Computed values

At the HSE level, Ga$_{4}$N$_{3}$As (Pmm2) shows a lowest ω$_{opt}$(Γ) (< 0 if imaginary) of 90.70 cm^-1.